With r2SCAN meta-GGA, we obtain for LaFe2Al3 (space group P6/mmm) a site moments (La) of 0.06 μB, a site moments (Fe) of 2.70 μB and a site moments (Al) of -0.04 μB.